{"compound": "ordered Cd0.2Zn0.8O", "space_group": "I-4m2, No. 119", "method": "ensemble Monte Carlo (on r2SCAN's valleys corrected by HSE06)", "electron mobility parallel to the electric field (Monte Carlo) [cm² V⁻¹ s⁻¹]": 630, "electron ⟨v⟩ over the first 50 nm travelled at F = 300 kV/cm [10⁷ cm/s]": 2.99}